Simulation summary

r2SCAN meta-GGA gives Al4 Ge2 Rh1 Y2 (space group I4/mmm) an absorptive part ε_2 of the interband dielectric function averaged from 800 to 2500 nm of 22.

HSE06 hybrid DFT gives Cr1 Hg2 Se6 Ta2 (space group C2/m) a calculated band gap in one spin channel of 0.62 eV.